[r2SCAN meta-GGA] Ti2W5 in C2/m, no. 12, +1.6% [010] uniaxial strain: longest distance from Ti to its first shell of neighbours = 3.224 Å, mean transverse strain = -0.478 %